DFT results

Br12 Ir1 Y7 (R-3, #148) | r2SCAN+rVV10 | nearest-neighbour Y–Ir distance: 2.66 Å | nearest-neighbour Y–Br distance: 2.81 Å
Ca1 Ni1 Se3 Y1 (C2/m, #12) | r²SCAN | nearest-neighbour Ni–Se distance: 2.41 Å | nearest-neighbour Y–Se distance: 2.84 Å | nearest-neighbour Ca–Se distance: 3.00 Å
C18H14I2N2O2 (P-1, #2) | r2SCAN+rVV10 | nearest-neighbour H–O distance: 1.01 Å | nearest-neighbour C–H distance: 1.08 Å | nearest-neighbour C–O distance: 1.33 Å | nearest-neighbour C–N distance: 1.34 Å | smallest carbon–carbon separation d_min: 1.35 Å | nearest-neighbour C–I distance: 2.10 Å
Mg2MnRh3 (Cmmm) | r²SCAN | nearest-neighbour Mn–Rh distance: 2.60 Å | nearest-neighbour Mg–Rh distance: 2.63 Å
Al4 La3 Ni4 (I-43m, #217) | r²SCAN | nearest-neighbour Ni–Al distance: 2.38 Å | nearest-neighbour La–Al distance: 3.09 Å
Al1 Cr1 Ru2 (P4/mmm, #123) | r²SCAN | nearest-neighbour Ru–Cr distance: 2.56 Å | nearest-neighbour Ru–Al distance: 2.58 Å
BaSrGe4 (Immm) | r²SCAN | smallest germanium–germanium separation d_min: 2.53 Å | nearest-neighbour Sr–Ge distance: 3.35 Å | nearest-neighbour Ba–Ge distance: 3.52 Å
Rb2Mg(SeO4)2·6H2O (P21/c) | r²SCAN | nearest-neighbour H–O distance: 0.98 Å | nearest-neighbour Se–O distance: 1.64 Å | nearest-neighbour Mg–O distance: 2.03 Å | nearest-neighbour Rb–O distance: 2.88 Å